r2SCAN predicts that Sc<sub>3</sub>Mg<sub>2</sub>Cu<sub>2</sub> (space group Cmmm, orthorhombic) has a field gradient Vzz (Mg) of 0.66 ×10²¹ V/m², a field gradient's asymmetry (Mg) of 0.84, a quadrupole coupling size (Mg) of 3.18 MHz, a highest NQR line (Mg) of 0.862 MHz, a field gradient Vzz (Cu) of -5.51 ×10²¹ V/m² and a field gradient's asymmetry (Cu) of 0.77.

r²SCAN+U+rVV10 predicts that FeNF<sub>2</sub> (space group C2/m, monoclinic) has a field gradient Vzz (Fe) of 15.7 ×10²¹ V/m², a field gradient's asymmetry (Fe) of 0.35, a field gradient Vzz (N) of -11.5 ×10²¹ V/m², a field gradient's asymmetry (N) of 0.01, a quadrupole coupling size (N) of 5.67 MHz and a highest NQR line (N) of 4.26 MHz.

r²SCAN+rVV10 gives CsRbMgBr<sub>4</sub> (space group P2<sub>1</sub>/m, monoclinic) a field gradient Vzz (Cs) of 2.33 ×10²¹ V/m², a field gradient's asymmetry (Cs) of 0.93, a quadrupole coupling size (Cs) of 0.193 MHz, a highest NQR line (Cs) of 0.038 MHz, a field gradient Vzz (Rb) of -3.13 ×10²¹ V/m² and a field gradient's asymmetry (Rb) of 0.54.

r2SCAN predicts that BaAu<sub>2</sub>Sn (space group R-3m, rhombohedral) has a field gradient Vzz (Ba) of -6.11 ×10²¹ V/m², a field gradient's asymmetry (Ba) of 0.00, a quadrupole coupling size (Ba) of 34.9 MHz, a highest NQR line (Ba) of 17.4 MHz, a field gradient Vzz (Sn) of -6.89 ×10²¹ V/m² and a field gradient's asymmetry (Sn) of 0.00.

r2SCAN predicts that La<sub>2</sub>YRh<sub>9</sub> (space group R-3m, rhombohedral) has a field gradient Vzz (La) of -1.57 ×10²¹ V/m², a field gradient's asymmetry (La) of 0.00, a quadrupole coupling size (La) of 7.83 MHz, a highest NQR line (La) of 1.68 MHz, a field gradient Vzz (Y) of 8.73 ×10²¹ V/m² and a field gradient's asymmetry (Y) of 0.00.

r2SCAN predicts that double perovskite Sr<sub>2</sub>YSbO<sub>6</sub> has a field gradient Vzz (Sr) of -4.70 ×10²¹ V/m², a field gradient's asymmetry (Sr) of 0.44, a quadrupole coupling size (Sr) of 34.6 MHz, a highest NQR line (Sr) of 5.68 MHz, a field gradient Vzz (Y) of 1.12 ×10²¹ V/m² and a field gradient's asymmetry (Y) of 0.06.

r²SCAN+rVV10 predicts that Tl<sub>3</sub>Sc<sub>2</sub>VSe<sub>6</sub> (space group C2/m, monoclinic) has a field gradient Vzz (Sc) of -0.25 ×10²¹ V/m², a field gradient's asymmetry (Sc) of 0.36, a quadrupole coupling size (Sc) of 1.32 MHz, a highest NQR line (Sc) of 0.279 MHz, a field gradient Vzz (V) of -6.41 ×10²¹ V/m² and a field gradient's asymmetry (V) of 0.08.

r2SCAN gives Sc<sub>2</sub>CoSi (space group Amm2, orthorhombic) a field gradient Vzz (Co) of 6.20 ×10²¹ V/m², a field gradient's asymmetry (Co) of 0.14, a quadrupole coupling size (Co) of 63.0 MHz, a highest NQR line (Co) of 13.5 MHz, a field gradient Vzz (Si) of 3.97 ×10²¹ V/m² and a field gradient's asymmetry (Si) of 0.25.

r2SCAN gives InTaSe<sub>2</sub> (space group P-6m2, hexagonal) a field gradient Vzz (In) of 9.73 ×10²¹ V/m², a field gradient's asymmetry (In) of 0.00, a quadrupole coupling size (In) of 182 MHz, a highest NQR line (In) of 30.3 MHz, a field gradient Vzz (Ta) of -9.93 ×10²¹ V/m² and a field gradient's asymmetry (Ta) of 0.00.

r2SCAN predicts that Cr<sub>2</sub>ZnN (space group R3m, rhombohedral) has a field gradient Vzz (Zn) of -5.61 ×10²¹ V/m², a field gradient's asymmetry (Zn) of 0.21, a quadrupole coupling size (Zn) of 16.5 MHz, a highest NQR line (Zn) of 4.92 MHz, a field gradient Vzz (N) of 0.59 ×10²¹ V/m² and a field gradient's asymmetry (N) of 0.71.

r2SCAN gives Y<sub>2</sub>Pd<sub>3</sub>Zn (space group P6<sub>3</sub>/mmc, hexagonal) a field gradient Vzz (Pd) of -8.53 ×10²¹ V/m², a field gradient's asymmetry (Pd) of 0.79, a quadrupole coupling size (Pd) of 136 MHz, a highest NQR line (Pd) of 37.3 MHz, a field gradient Vzz (Zn) of -3.91 ×10²¹ V/m² and a field gradient's asymmetry (Zn) of 0.00.

r2SCAN predicts that Ta<sub>4</sub>CoP (space group I422, tetragonal) has a field gradient Vzz (Ta) of -20.3 ×10²¹ V/m², a field gradient's asymmetry (Ta) of 0.88, a quadrupole coupling size (Ta) of 1556 MHz, a highest NQR line (Ta) of 306 MHz, a field gradient Vzz (Co) of 7.28 ×10²¹ V/m² and a field gradient's asymmetry (Co) of 0.00.

r2SCAN gives LaMgAg (space group P-6m2, hexagonal) a field gradient Vzz (La) of 13.1 ×10²¹ V/m², a field gradient's asymmetry (La) of 0.00, a quadrupole coupling size (La) of 65.1 MHz, a highest NQR line (La) of 13.9 MHz, a field gradient Vzz (Mg) of 1.57 ×10²¹ V/m² and a field gradient's asymmetry (Mg) of 0.00.

r²SCAN+rVV10 predicts that Ba<sub>5</sub>VN<sub>5</sub> (space group C2/m, monoclinic) has a field gradient Vzz (V) of 0.95 ×10²¹ V/m², a field gradient's asymmetry (V) of 0.21, a quadrupole coupling size (V) of 1.19 MHz and a highest NQR line (V) of 0.255 MHz.

r2SCAN gives Sc3PtGa2AlGe2 (space group Amm2) a field gradient Vzz (Ga) of -5.53 ×10²¹ V/m², a field gradient's asymmetry (Ga) of 0.43, a quadrupole coupling size (Ga) of 22.9 MHz, a highest NQR line (Ga) of 11.8 MHz, a field gradient Vzz (Al) of -2.28 ×10²¹ V/m² and a field gradient's asymmetry (Al) of 0.46.

r²SCAN+rVV10 gives C<sub>11</sub>H<sub>12</sub>F<sub>3</sub>NO<sub>2</sub> (space group P2<sub>1</sub>, monoclinic) a field gradient Vzz (N) of 2.70 ×10²¹ V/m², a field gradient's asymmetry (N) of 0.83, a quadrupole coupling size (N) of 1.33 MHz and a highest NQR line (N) of 1.28 MHz.

r2SCAN gives Sc<sub>4</sub>MgAl<sub>3</sub> (space group P4/mmm, tetragonal) a field gradient Vzz (Sc) of -0.22 ×10²¹ V/m², a field gradient's asymmetry (Sc) of 0.44, a quadrupole coupling size (Sc) of 1.17 MHz, a highest NQR line (Sc) of 0.245 MHz, a field gradient Vzz (Mg) of 0.24 ×10²¹ V/m² and a field gradient's asymmetry (Mg) of 0.00.

r²SCAN+rVV10 predicts that CHN<sub>5</sub>O<sub>3</sub> (space group Cc, monoclinic) has a field gradient Vzz (C) of 1.06 ×10²¹ V/m², a field gradient's asymmetry (C) of 0.25, a field gradient Vzz (H) of 2.12 ×10²¹ V/m², a field gradient's asymmetry (H) of 0.33, a quadrupole coupling size (H) of 0.146 MHz and a highest NQR line (H) of 0.122 MHz.

r²SCAN+rVV10 predicts that CdIn<sub>2</sub>Te<sub>2</sub>Se<sub>2</sub> (space group P1, triclinic) has a field gradient Vzz (Cd) of -0.80 ×10²¹ V/m² and a field gradient's asymmetry (Cd) of 0.88.

r2SCAN predicts that BaMnCoAs2 (space group I-4m2) has a field gradient Vzz (Ba) of 5.94 ×10²¹ V/m², a field gradient's asymmetry (Ba) of 0.32, a quadrupole coupling size (Ba) of 33.9 MHz, a highest NQR line (Ba) of 17.2 MHz, a field gradient Vzz (Mn) of 2.44 ×10²¹ V/m² and a field gradient's asymmetry (Mn) of 0.29.

r2SCAN gives CoRh2Ir2 (space group Immm) a field gradient Vzz (Co) of 2.17 ×10²¹ V/m², a quadrupole coupling size (Co) of 22.0 MHz, a highest NQR line (Co) of 4.63 MHz and a field gradient Vzz (Rh) of 1.16 ×10²¹ V/m².

r2SCAN predicts that La2MgCo2 (space group Immm) has a field gradient Vzz (La) of 6.60 ×10²¹ V/m², a field gradient's asymmetry (La) of 0.51, a quadrupole coupling size (La) of 32.9 MHz, a highest NQR line (La) of 6.85 MHz, a field gradient Vzz (Mg) of 1.91 ×10²¹ V/m² and a field gradient's asymmetry (Mg) of 0.51.

r²SCAN+rVV10 gives C12H12CoO6 (space group P21/c) a field gradient Vzz (Co) of 9.92 ×10²¹ V/m², a field gradient's asymmetry (Co) of 0.66, a quadrupole coupling size (Co) of 101 MHz and a highest NQR line (Co) of 20.6 MHz.

r2SCAN predicts that Ca<sub>3</sub>Ac<sub>2</sub>Sb<sub>3</sub>O<sub>14</sub> (space group C2/m, monoclinic) has a field gradient Vzz (Ac) of 20.2 ×10²¹ V/m² and a field gradient's asymmetry (Ac) of 0.98.

r2SCAN predicts that LiSc<sub>3</sub>Ru<sub>2</sub> (space group P4/mmm, tetragonal) has a field gradient Vzz (Li) of -0.05 ×10²¹ V/m², a field gradient's asymmetry (Li) of 0.00, a quadrupole coupling size (Li) of 0.046 MHz, a highest NQR line (Li) of 0.023 MHz, a field gradient Vzz (Ru) of 4.59 ×10²¹ V/m² and a field gradient's asymmetry (Ru) of 0.00.

r²SCAN+U predicts that AgCuCo<sub>2</sub>F<sub>8</sub> (space group Cmmm, orthorhombic) has a field gradient Vzz (Co) of -9.49 ×10²¹ V/m², a field gradient's asymmetry (Co) of 0.01, a quadrupole coupling size (Co) of 96.3 MHz and a highest NQR line (Co) of 20.6 MHz.

r2SCAN gives SrCoNiAs<sub>2</sub> (space group I-4m2, tetragonal) a field gradient Vzz (Sr) of -1.23 ×10²¹ V/m², a field gradient's asymmetry (Sr) of 0.00, a quadrupole coupling size (Sr) of 9.06 MHz, a highest NQR line (Sr) of 1.51 MHz, a field gradient Vzz (Co) of -3.00 ×10²¹ V/m² and a field gradient's asymmetry (Co) of 0.00.

r²SCAN+U gives YFeSbO6 (space group P312) a field gradient Vzz (Y) of -4.09 ×10²¹ V/m², a field gradient's asymmetry (Y) of 0.88, a field gradient Vzz (Fe) of -1.29 ×10²¹ V/m², a field gradient's asymmetry (Fe) of 0.90, a field gradient Vzz (Sb) of 7.63 ×10²¹ V/m² and a field gradient's asymmetry (Sb) of 0.07.

r2SCAN gives SrIrIn (space group C2/m, monoclinic) a field gradient Vzz (Sr) of 5.28 ×10²¹ V/m², a field gradient's asymmetry (Sr) of 0.71, a quadrupole coupling size (Sr) of 39.0 MHz, a highest NQR line (Sr) of 6.22 MHz, a field gradient Vzz (In) of 8.52 ×10²¹ V/m² and a field gradient's asymmetry (In) of 0.32.

r2SCAN predicts that Nb<sub>4</sub>AuInC<sub>2</sub> (space group P-6m2, hexagonal) has a field gradient Vzz (In) of -23.1 ×10²¹ V/m², a field gradient's asymmetry (In) of 0.00, a quadrupole coupling size (In) of 430 MHz and a highest NQR line (In) of 71.7 MHz.

r2SCAN predicts that Ca<sub>5</sub>Cu<sub>2</sub>Ga (space group I4/mcm, tetragonal) has a field gradient Vzz (Cu) of -2.31 ×10²¹ V/m², a field gradient's asymmetry (Cu) of 0.47, a quadrupole coupling size (Cu) of 12.3 MHz, a highest NQR line (Cu) of 6.37 MHz, a field gradient Vzz (Ga) of 1.07 ×10²¹ V/m² and a field gradient's asymmetry (Ga) of 0.00.

r²SCAN+rVV10 predicts that La<sub>4</sub>SbNSe<sub>2</sub> (space group Cmcm, orthorhombic) has a field gradient Vzz (Sb) of 18.0 ×10²¹ V/m², a field gradient's asymmetry (Sb) of 0.19, a quadrupole coupling size (Sb) of 236 MHz, a highest NQR line (Sb) of 70.2 MHz, a field gradient Vzz (N) of 1.11 ×10²¹ V/m² and a field gradient's asymmetry (N) of 0.00.